Simulation summary

Q: What does PET-OMat-S (machine-learned potential) give for TiSiN (space group I41md)?
A: The volume per atom is 11 Å³/atom.

Task: estimate the r²SCAN, harmonic result for the Yb-Au-Al compound YbAuAl (space group Pnma).
Answer: upper-to-lower edge frequency ratio of the lowest phonon band gap (r2SCAN, 1 if no gap) 1.95, r²SCAN maximum phonon frequency ω$_{max}$ 277 1/cm, minimum optical phonon frequency at q = 0 (r2SCAN, imaginary given as negative) 42 1/cm, average vibrational frequency of Au (r2SCAN) 83 1/cm, RMS displacement of Au along one axis at 298 K (r2SCAN) 0.091 Å and RMS displacement of Au along one axis at 0 K (r2SCAN) 0.0343 Å

Task: estimate the rev-vdW-DF2 result for SrLaCdH (space group P4/nmm).
Answer: formation enthalpy -0.4 eV/atom

Task: estimate the r²SCAN+rVV10 result for the (0001) surface of HgHf2TiS6 (space group R-3) (another cut).
Answer: E$_{surf}$ 0.1 J/m^2